{"compound": "rhombohedral RaCeF6", "space_group": "R-3m", "method": "r2SCAN", "unit cell volume (hexagonal axes) [Å³]": 420.7, "number of atoms in the cell": 24, "volume per atom [Å³]": 17.53}
{"compound": "cubic BaAl", "space_group": "Pm-3m", "method": "MS-PBEl", "unit cell volume (Z = 1) [Å³]": 72.58}
{"compound": "trigonal Pt2Fe7", "space_group": "P-31m", "method": "TM", "remark": "doubtful: the cells may be in different spin or electronic states, so their differences needn't come from the stated change", "unit cell volume [Å³]": 113.8, "number of atoms in the cell": 9, "volume per atom [Å³]": 12.64}
{"compound": "FeSi-type PdGa", "method": "PET-OMat-S (machine-learned potential)", "unit cell volume [Å³]": 122.1, "number of atoms in the cell": 8}